Formula & Space group & Functional & Result \\
\hline
Ge$_9$Sn & R3m, rhombohedral & DFT (PBE) & conventional cell volume (hexagonal axes) 759.5 Å³; number of formula units Z 3 \\
W$_3$Sn$_2$ & P-3m1, trigonal & r2SCAN meta-GGA & conventional cell volume 1837 Å³; number of atoms in the cell 80 \\
BaMgS$_2$ & Pmmn, orthorhombic & HSE06 hybrid DFT & conventional cell volume (8 atoms) 203.0 Å³ \\
CaPt$_3$Al$_2$ & P6/mmm, hexagonal & optB88-vdW & conventional cell volume 107.9 Å³; number of formula units Z 1 \\
Ba$_2$Pd$_2$In & Fdd2, orthorhombic & r2SCAN meta-GGA & conventional cell volume 1149 Å³; number of formula units Z 8; volume per atom 28.73 Å³ \\
CdCN$_2$ & R-3m, rhombohedral & r2SCAN meta-GGA & conventional cell volume (hexagonal axes) 158.3 Å³; number of formula units Z 3 \\
Hf$_3$TiN$_4$ & Pm-3m, cubic & PET-OMat-S (machine-learned potential) & conventional cell volume 89.84 Å³; number of atoms in the cell 8; volume per atom 11.23 Å³ \\
SrHfPt & P4/nmm & DFT (PBEsol) & conventional cell volume (6 atoms) 158.4 Å³; volume per atom 26.39 Å³ \\